Computed values

compound  symmetry  case  functional  result  measured
CaRh2Ga2B (calcium rhodium gallium boride)  P4/mmm, #123  -  r²SCAN  wavelength at the reflectance minimum 540 nm; reflectance R(λ_dip) 38 %  -
AlS (aluminum sulfide)  P63/mmc, #194  temperature: 300, carriers: holes, doping: 19  AMSET in r²SCAN  AMSET thermopower at 300 K for 10¹⁹ cm⁻³ hole doping 401 μV/K  -
Ni4TiGeO8  F-43m, #216  -  r²SCAN+U  energy separation to the next valence band of the same spin 0.00 eV  -
KLiPa2S5 (potassium lithium protactinium sulfide)  I4/mcm, #140  -  r²SCAN  distance to the convex hull 0.0 meV per atom; atomization energy per atom 5.17 eV atom⁻¹; ρ 5.46 g/cc; energy of formation including the spin-orbit interaction -1.845 eV atom⁻¹  -
SrNi4O8 (strontium nickel oxide)  R-3m, #166  -  r²SCAN+U  frequency of the highest phonon mode 672 cm^-1; highest zone-centre LO frequency 668 cm^-1; average phonon frequency ⟨ω⟩ 417 cm^-1; θ_D (from mean phonon frequency) 801 K; largest phonon DOS gap 0 cm^-1; zero-point energy correction 77.6 meV per atom  -
AgCuTlInSe4  I-4  -  PBEsol  volume 26.2 A^3/atom  -
ordered In0.5Ga0.5Sb  P-4m2, #115  +1.8% shear strain between [110] and [001]  HSE06  calculated E_gap 0.34 eV  unstrained In0.5Ga0.5Sb (alloy, F-43m): band gap 0.43 eV
V-Fe-W compound V4FeW3  Im-3m, #229  +1.8% shear strain between [110] and [001]  r²SCAN  DOS within ~0.2 eV of E_F 0.470 states/eV per atom; elastic strain energy 1.035 meV per atom; shearing stress 1.440 GPa  -